First-principles data

Crystal & Symmetry & Method & Mean electronic permittivity \\
\hline
Ga(NH3)F3 & Aem2 & r²SCAN+rVV10 and r²SCAN & 2.29 \\